At the r2SCAN meta-GGA level, theta-copper dialuminide (I4/mcm) shows a ħω_p of 8.7 eV, a Fermi velocity v_F (rms) of 1.16 ×10⁶ m/s, a total density of states at E_F (spin up + spin down) of 0.31 per eV per atom, an EPC constant λ of 0.41, a transport electron-phonon coupling constant of 0.39 and an energy below which phonons contribute 50% of the transport coupling constant λ_tr of 22 meV.
According to r2SCAN meta-GGA, cubic AuAgTe (F-43m) has a mean atoms-in-molecules (AIM) basin volume for Ag of 20.1 Å3, a mean atoms-in-molecules (AIM) basin volume for Au of 21.8 Å3 and a mean atoms-in-molecules (AIM) basin volume for Te of 29.7 Å3.
According to r2SCAN meta-GGA, monoclinic HfLa2O5 (C2/c) has a min. optical phonon freq. at Γ (imag. as negative) of 85.84 cm⁻¹, an average ε_∞ of 4.311 and a mean long-wavelength refractive index of 2.076.
At the HSE06 hybrid DFT level, In vacancy in Bi3InMo2O12 (C2/c) (remark: further charges may be stable) shows a (2+/+) CTL above the VBM of 0.65 eV, a (2+/+) CTL below the CBM of 3.30 eV, a (+/3-) CTL above the VBM of 1.70 eV and a (+/3-) CTL below the CBM of 2.26 eV.
According to PBEsol+DMFT, tetragonal Al2CoTi (P4/mmm) has a maximum long-time d-shell magnetic moment in the paramagnetic phase of 0.307 μ_B, an instantaneous d-shell moment (maximum over sites) of 1.672 μ_B and a quasiparticle mass renormalisation of 1.407.
At the PBEsol+D3(BJ) level, a 2D form of rhombohedral Te2As2Se (R-3m) (1-layer) shows an energy of cleavage of 0.8 J m-2.
According to r2SCAN+rVV10, cubic UPa3Cs4Se12 (Im-3m) has a magnetization M of 0.0 μ_B/atom.
According to r2SCAN meta-GGA, rhombohedral Sc8C4N (R-3m) has a C11 of 243 GPa, a C12 of 65.3 GPa, a C13 of 44.8 GPa, a C33 of 207 GPa, a C44 of 55.2 GPa and a C14 of 11.3 GPa.
According to DSH, a tellurium-on-sulfur substitution (Te_S) (site 2 of 2) in monoclinic ordered AgBS1.5Se0.5 (C2) (substituted fraction x = 1/12) has a calculated largest gap near E_F of 2.692 eV and a calculated energy gap between occupied and unoccupied states of 2.692 eV.
At the HSE06 hybrid DFT level, a selenium vacancy (V_Se) in tetragonal BiLaOSe2 (P4/nmm) (on the 2c site with fractional coordinates (0.25, 0.25, 0.81)) (remark: further charges may be stable; By its imaginary polar vibration the perfect crystal would distort at 0 K, and these numbers are for the undistorted form) shows a (2+/+) CTL above the VBM of 1.02 eV, a (2+/+) CTL below the CBM of 0.00 eV, a (+/0) CTL above the VBM of 1.02 eV and a (+/0) CTL below the CBM of 0.00 eV.
According to r2SCAN meta-GGA, orthorhombic HfEuS3 (Pnma) has a per-axis rms displacement of Eu atoms from equilibrium at 298 K of 0.107 angstrom, a per-axis rms displacement of Hf atoms from equilibrium at 298 K of 0.080 angstrom and a per-axis rms displacement of S atoms from equilibrium at 298 K of 0.094 angstrom.
At the r2SCAN+U level, Na3Fe3(PO4)4 (C2/c) shows a 3d-projected electron count per Fe site in the occupied bands of 5.6, a band center ε_3d − E_VBM of occupied Fe states of -5.79 eV, a 3p-projected electron count per P site in the occupied bands of 1.0, a band center ε_3p − E_VBM of occupied P states of -5.05 eV, a 2p-projected electron count per O site in the occupied bands of 5.1 and a band center ε_2p − E_VBM of occupied O states of -2.89 eV.
According to r2SCAN meta-GGA, orthorhombic Sn2GaNa (Pna2_1) has a volume of 27 Å3/atom.
According to r2SCAN meta-GGA, orthorhombic SnCa3F2 (Cmcm) (+1.6% equibiaxial strain in (001)) has a longest F–X distance (X = first-shell neighbor) of 2.311 angstrom and an out-of-plane strain ε_⊥ for the (001) orientation of -0.943 %.
At the r2SCAN+rVV10 with HSE06 band edges level, a TiO2(100) [P4_2/mnm]/BeTe(100) heterostructure shows a VBO (TiO2 relative to BeTe) of -2.90 eV and a CBO (TiO2 relative to BeTe) of -1.91 eV.
At the r2SCAN shifted to the HSE06 gap level, orthorhombic magnesium dititanate (MgTi2O5) (Cmc2_1) shows a lowest photon energy with direct absorption coefficient α_dir ≥ 1 μm⁻¹ of 4.60 eV, a calculated onset energy in excess of the band gap E_g of 0.11 eV, a lowest photon energy with direct absorption coefficient α_dir ≥ 10 μm⁻¹ of 4.85 eV, a direct-transition absorption coefficient α(589 nm) of 0.00 per μm and a η_max of an ideal 0.5 μm thick solar cell (direct transitions only) of 0.0 %.
According to r2SCAN meta-GGA, orthorhombic MgLaB3O7 (Cmme) has a centre of the most intense infrared absorption band of 1192 cm⁻¹, an absolute infrared intensity of the most intense band of 2814 km/mol, a total infrared intensity of 11194 km/mol and a max. polar LO freq. of 1357 cm⁻¹.
According to r2SCAN+rVV10, orthorhombic LiNO3·3H2O (Cmcm) has a theoretical density of 1.69 g/cm³. Experiment gives LiNO3·3H2O (Cmcm) a density of 1550 kg/m³.
According to HSE06 hybrid DFT, rhombohedral NbRb3SeTe3 (R3m) (+1.2% equibiaxial strain in (0001)) has a calculated lowest direct bandgap of 1.940 eV.
At the r2SCAN with HSE06 band edges level, N on O's site in ScTaO4 (Pnc2) (site 4c at 0.34 0.74 0.56) (remark: further charges may be stable) shows an unpaired-electron count n_unp at a net charge of +3 of 0.00, an unpaired-electron count n_unp at a net charge of +2 of 1 and an unpaired-electron count n_unp at a net charge of -1 of 0.00.
At the r2SCAN + SOC level, electrons as charge carriers in triclinic Sn2GeF6 (P-1) shows a Seebeck coefficient at 600 K and a carrier concentration of 1e+18 cm⁻³ of -630 uV/K, a Seebeck coefficient at 600 K and a carrier concentration of 1e+19 cm⁻³ of -432 uV/K, a Seebeck coefficient at 600 K and a carrier concentration of 1e+20 cm⁻³ of -242 uV/K and a Seebeck coefficient at 600 K and a carrier concentration of 1e+21 cm⁻³ of -86 uV/K.
According to r2SCAN+rVV10 shifted to the HSE06 gap, monoclinic LuCsP2Se7 (C2) has a refractive index (589 nm, nearly ⊥ ab plane) of 2.52, a refractive index along the b axis at 589 nm of 2.57 and a refractive index for 589 nm light polarised at an angle of 4° to the a-axis of 2.69.
According to r2SCAN+rVV10, C13H11BrO2 (P21) has an energy offset between the first and second valence bands of 0.03 eV.
According to PBEsol+D3, monoclinic Sn3Cd3S4Se2 (C2/m) has a volume of 22 Å3/atom.
According to r2SCAN meta-GGA, a-B14Co55Fe31 (remark: a learned potential made the glass; this method failed its lab check) has a lattice thermal conductivity at 300 K of 0.98 W/mK.
At the r2SCAN meta-GGA level, monoclinic neodymium monosilicate (Nd2SiO5) (P2_1/c) (remark: 4f levels left out) shows an E_above_hull of 0.0 meV/atom and a theoretical density of 5.95 g/cm³.
At the TPSS level, a (100)-oriented surface of orthorhombic ordered Ga0.2Al0.8P0.8As0.2 (Imm2) (slab thickness = 7.8 Å) shows a conduction band minimum below the vacuum level of 4.2 eV.
At the r2SCAN meta-GGA level, tetragonal SnSr5Si2 (I4/mcm) shows a G of 24.9 GPa, an E of 59.8 GPa, a Poisson's ratio of 0.20, a theoretical density of 3.73 g/cm³, a K of 33.1 GPa and a universal elastic anisotropy (A_U) of 0.28.
According to r2SCAN + SOC, electrons as charge carriers in beta-indium monoselenide has a peak thermoelectric power factor per relaxation time at 300 K of 1.4 ×10¹⁰ W/(m K² s) and a peak thermoelectric power factor per relaxation time at 600 K of 3.8 ×10¹⁰ W/(m K² s).
At the r2SCAN meta-GGA level, a neutral Cd vacancy (site 2 of 2) in MgBeCd2Te4 (Cm) (48-atom cell, from the pure elements) shows an energy of formation of 2.7 eV.
At the DFT-LDA level, monoclinic Au2CaGeS2Se2 (C2) shows a calculated band-gap energy of 1.0 eV.
According to HSE06 hybrid DFT, tetragonal GaMg3N3 (P4/mmm) has a K_0 of 106 GPa.